## ZnGeAsP in I212121, electrons
r2SCAN + spin-orbit coupling results
thermopower S with 1e+18 carriers/cm³ at 300 K: -440 μV/K
thermopower S with 1e+19 carriers/cm³ at 300 K: -258 μV/K
thermopower S with 1e+20 carriers/cm³ at 300 K: -127 μV/K
thermopower S with 1e+21 carriers/cm³ at 300 K: -49 μV/K

## BaMgZrSe$_4$ in P4/nbm, under biaxial strain of +0.8% in the (001) plane
HSE06 results
V/N: 33.1 Å³/atom

## C$_6$H$_6$N$_4$O$_4$ in P$\bar{1}$
HSE06 results
calculated band gap E$_g$: 2.37 eV

## MgV2O4 in I41/a, Mg 2p3/2 core level
HSE06 results
binding energy E$_B$ (E$_{VBM}$ = 0): 48.58 eV

## CrMoN$_2$ in P4/mmm, at a pressure of 3 GPa
PBEsol results
DOS near E$_F$ (about ±0.2 eV): 0.734 states/eV per atom
Fermi velocity averaged over the Fermi surface: 3.835 10⁵ m/s
spin polarisation in the vicinity of the Fermi level: 7.76 %
maximum local spin moment: 2.234 Bohr magnetons

## LaBi$_3$O$_4$Cl$_4$ in Amm2
r2SCAN shifted to the HSE06 gap + spin-orbit coupling results
refractive index n (λ → ∞): 2.28
optical dielectric constant: 5.20
n(589 nm): 2.38
long-wavelength birefringence: 0.159
birefringence Δn at 589 nm: 0.180
constringence: 18

## CuGa$_3$As$_2$Se$_2$ in P$\bar{4}$m2, at 300 kelvin
r2SCAN results
cubic anharmonicity of the forces at classical thermal amplitudes as a percentage of the harmonic term: 19
percent of heat-carrying phonon scattering due to four-phonon processes: 12
percentage of lattice thermal conductivity from wave-like tunnelling: 1

## MgNb$_2$C in R3m
r2SCAN results
DOS near E$_F$ (about ±0.2 eV): 0.468 states/eV per atom
Fermi velocity averaged over the Fermi surface: 2.723 10⁵ m/s
modulus of rigidity (Hill average): 72.55 GPa
isotropic Young's modulus in the Voigt–Reuss–Hill (VRH) scheme: 183.6 GPa
elastic stiffness coefficient c$_{11}$: 252.4 GPa
elastic stiffness coefficient c$_{12}$: 117.2 GPa

## CuCoTeO$_6$ in Pc
r2SCAN+U results
Curie–Weiss temperature: -55 K

## GdCu$_3$Mn$_4$O$_{12}$ in Im$\bar{3}$
r2SCAN+U results
ε$_2$^inter(0.5 eV): 4.5
ε$_2$^inter(0.75 eV): 2.1
ε$_2$^inter(1 eV): 1.5
ε$_2$^inter(1.25 eV): 1.4
ε$_2$^inter(1.5 eV): 1.8
ε$_2$^inter(2 eV): 3.4

## Zr2Nb2Pd in I4/mmm
PBEsol results
calculated band gap E$_g$: 0.00 eV

## CuHg2AlTe4 in Pmn21, Fe on Cu's site
r2SCAN+rVV10 with HSE06 band edges results
(+1/0) defect level above the top of the valence band: 0.67 eV
(+1/0) defect level below the bottom of the conduction band: 0.34 eV

## Fe$_6$AlSn in P$\bar{6}$m2
r2SCAN results
V/N: 13.2 Å³/atom

## Bi$_2$GeO$_5$ in Pnma
r2SCAN + spin-orbit coupling results
spin splitting of the valence band: 0.00 meV
valence-band spin-splitting coefficient α: 0.00 eV Å
magnitude of the conduction-band spin splitting: 0.00 meV
k-linear conduction-band spin-splitting coefficient: 0.00 eV Å

## rhombohedral KNbO$_3$
r2SCAN results
remark: doubtful
hole eff. mass (directional harmonic avg.): 1.688 m₀

## chalcopyrite LiAlTe$_2$ (2 1 1)
r2SCAN+rVV10 results
E$_{surf}$: 0.58 J/m²